{"compound": "FeMn₃La₄Si₄", "space_group": "#25", "method": "PW91", "remark": "another spin order may be lower", "net magnetic moment per f.u. [μ_B]": 5.24}
{"compound": "Sc4Ir7Ge6", "space_group": "Im-3m", "method": "DFT (r2SCAN)", "net moment [μB/formula unit]": 0.00}
{"compound": "Ti₂PbCaO₆", "space_group": "#38", "method": "DFT (r2SCAN)", "net moment [μB/formula unit]": 0.00}
{"compound": "GdSi", "space_group": "Pnma", "method": "r2SCAN+rVV10", "remark": "in its own antiferromagnetic order", "magnetic moment [μB per formula unit]": 0.00}
{"compound": "FeNi", "space_group": "#221", "method": "DFT (PBEsol)", "net moment [μB/formula unit]": 3.39}
{"compound": "TiCoF₆", "space_group": "#225", "method": "SCAN", "remark": "not the ground state", "total spin moment per formula unit [μB]": 3.00}
{"compound": "Ni4Zn3Si", "space_group": "Im-3m", "method": "DFT (r2SCAN)", "total spin moment [μB/formula unit]": 0.00}
{"compound": "AuAg₆F₁₂", "space_group": "#2", "method": "DFT (r2SCAN)", "net magnetic moment [μB per formula unit]": 1.00}